First-principles data

crystal  space group  functional  result
intermetallic Cu5Hg2Al  I4/mmm, #139  DFT-LDA  cell volume 216.7 Å³; number of formula units Z 2
MgZn2PAs  P3m1, #156  DFT-LDA  cell volume V (5 atoms) 86.29 Å³
indium(II) telluride  R3m, #160  PET-MAD-S 1.6+D3(BJ) (machine-learned potential)  unit-cell volume (hexagonal axes, Z = 6) 422.5 Å³; volume per atom 35.21 Å³
bismuth telluride (BiTe3)  P4/mmm, #123  N12  unit cell volume (Z = 1) 129.1 Å³